Computed values

With SCAN+rVV10, we obtain for Cu₃ZnAl₂ (Immm, #71) (remark: doubtful: it includes the strain energy of another functional's geometry) an E_form of -0.3 eV/atom.